| Crystal | Symmetry | Theory | Result |
|---|---|---|---|
| SbB<sub>3</sub>P<sub>3</sub>As | Cm | DFT (PBEsol) | unit-cell volume (16 atoms) 258.0 Å³ |
| In<sub>2</sub>Al<sub>2</sub>BAs<sub>5</sub> | Cm | DFT (PBEsol) | volume of the unit cell 452.6 Å³; number of atoms in the cell 20; volume per atom 22.63 Å³ |
| Hg<sub>2</sub>Zn<sub>4</sub>S<sub>2</sub>Te<sub>3</sub>Se | Cm | r2SCAN meta-GGA | cell volume V (Z = 2) 638.6 Å³; volume per atom 26.61 Å³ |
| YIr<sub>2</sub>Si<sub>2</sub> | I4/mmm | DFT (PBEsol) | cell volume V (10 atoms) 161.8 Å³; volume per atom 16.18 Å³ |
| Sr<sub>8</sub>SnPbO<sub>12</sub> | R-3 | DFT (PBEsol) | cell volume V (hexagonal axes) 1027 Å³; number of atoms in the cell 66 |
| Ta<sub>2</sub>CrFe | P4<sub>2</sub>/mmc | r2SCAN meta-GGA | volume of the unit cell (16 atoms) 231.3 Å³ |
| YTaO<sub>4</sub> | P2<sub>1</sub> | DFT (PBEsol) | volume of the conventional unit cell (Z = 2) 140.5 Å³ |
| LiCa2FeN2 | P42/mcm | HSE06 hybrid DFT | unit cell volume (12 atoms) 188.0 Å³ |
| KAlO<sub>2</sub> | I-42d | r2SCAN meta-GGA | unit cell volume 229.4 Å³; number of atoms in the cell 16 |
| MgHfPd2 | Fm-3m | SevenNet-0 (machine-learned potential) | unit cell volume (16 atoms) 277.8 Å³ |
| V<sub>2</sub>Mo<sub>3</sub> | R-3m | PET-OMAD-S (machine-learned potential) | cell volume V (hexagonal axes, 15 atoms) 214.9 Å³; volume per atom 14.33 Å³ |
| Cd5Te4Se | P3m1 | r2SCAN+rVV10 | unit-cell volume 666.8 Å³; number of atoms in the cell 20 |